Q: What does r²SCAN+rVV10 give for La₆SbAs₅ (C2/m)?
A: The colour CIELAB (L*) is 64, the colour CIELAB (a*) is 3, the colour CIELAB (b*) is -2 and the colour CIELAB (C*) is 4.

Q: What does r²SCAN give for LaCoN (P4₂/mmc)?
A: The shear modulus is 56 GPa and the Young's modulus is 146 GPa.

Q: What does r²SCAN give for HfTiN (P3m1) (remark: metallic, and in good metals electrons carry most of the heat)?
A: The bulk over shear modulus is 2.06, the longitudinal sound speed is 5.49 km/s, the transverse sound speed is 2.98 km/s, the mean sound speed is 3.33 km/s, the Debye temperature is 411 K and the minimum lattice thermal conductivity is 1.1 W/(m K).

Q: What does r²SCAN + spin-orbit coupling give for holes in Ag3SbSe4 (I-42m) (remark: The undoped crystal's own electrons and holes change the coefficient by 10 μV/K or more up to 10¹⁹ per cm³ at 300 K, up to 10²⁰ at 600 K and up to 10²⁰ at 900 K, and the second set's often at heavier doping and lower temperature too. Those values, of which some even have their sign reversed, hang on the gap, and on giving electrons and holes the same relaxation time. r2SCAN can close a real gap. HSE06 gives these bands a gap of 0.45 eV)?
A: The Seebeck coefficient at 300 K (doping 1e+18 per cm³) is -40 μV/K, the Seebeck coefficient at 300 K (doping 1e+19 per cm³) is 162 μV/K, the Seebeck coefficient at 300 K (doping 1e+20 per cm³) is 170 μV/K and the Seebeck coefficient at 300 K (doping 1e+21 per cm³) is 69 μV/K.

Q: What does r²SCAN+rVV10 give for Ra2VSe4 (P21/m)?
A: The nearest neighbours (V–Se) is 2.31 Å and the nearest neighbours (Ra–Se) is 3.32 Å.

Task: estimate the r²SCAN result for LiCa₂C₃H (P4/mbm).
Answer: mean Bader basin volume (Li) 3.5 Å³, mean Bader basin volume (Ca) 12.6 Å³, mean Bader basin volume (C) 15.5 Å³ and mean Bader basin volume (H) 11.3 Å³

Task: estimate the r²SCAN result for LiInSi2O6 (C2/c).
Answer: mean electron mass 0.48 m_e

Q: What does r²SCAN+U give for Cr₂Ti₆O₁₅ (P1̄)?
A: The hole mass (along b) is 9.2 m_e.

Q: What does r²SCAN with HSE06 band edges give for Mo on As's site in As2O5 (P41212) (site 4a at 0.1 0.1 0)?
A: The zero phonon line (hole capture at charge 0) is 2.66 eV, the relaxation energy (hole capture at charge 0) is 0.85 eV, the mean phonon energy (hole capture at charge 0) is 93 meV, the lower bound on the Huang Rhys factor (hole capture at charge 0) is 9.2, the classical barrier to nonradiative capture (hole capture at charge 0) is 0.96 eV and the emission peak if radiative (hole capture at charge 0) is 1.81 eV.

Q: What does r²SCAN+rVV10 give for K₂NaAgAl₄S₈ (P2₁/c)?
A: The energy of formation is -1.32 eV/atom.

Task: estimate the r²SCAN shifted to the HSE06 gap result for GaAlP2 (R3m).
Answer: calculated onset above band gap 0.57 eV, onset of direct absorption at 10 per μm 3.61 eV, direct absorption at 589 nm 0.00 per μm and efficiency of an ideal solar cell 0.5 μm thick by direct absorption 5.0 %

Q: What does r²SCAN give for the 193Ir Mössbauer parameters of FeNi₄Ir (Cmmm)?
A: The isomer shift against Ir metal (Ir) is 0.72 mm/s.

Q: What does r²SCAN give for ScTiPt₆ (P4/mmm)?
A: The wavelength (dip in reflectance) is 420 nm and the reflectance (dip in reflectance) is 59 %.

Task: estimate the r²SCAN result for YMgCuP₂ (P3m1) (at 300 K).
Answer: frequency below which heat is carried in 100 nm grains (50%) 90 cm-1 and frequency below which heat is carried in 100 nm grains (90%) 210 cm-1

Q: What does HSE give for Ag₂SnAsSe₂S₂ (P1) (1 + 1 superlattice)?
A: The calculated band gap is 0.00 eV.

Task: estimate the r²SCAN result for SiSeS (Pna2₁).
Answer: volume 24.3 Å³/atom